Formula & Symmetry & Case & Method & Result \\
\hline
KCuS & Pnma & Zn on Cu's site & r²SCAN+rVV10 with HSE06 band edges & zero phonon line (hole capture at charge 0) 1.94 eV; relaxation energy (hole capture at charge 0) 0.74 eV; mean phonon energy (hole capture at charge 0) 22 meV; lower bound on the Huang Rhys factor (hole capture at charge 0) 34.3; classical barrier to nonradiative capture (hole capture at charge 0) 0.49 eV; emission peak if radiative (hole capture at charge 0) 1.20 eV \\
ZrNbRe2 & P4/mmm & applied [100]–[001] shear of +2.25% & HSE06 & lowest optical phonon at the zone centre (negative if imaginary) 127.7 cm⁻¹ \\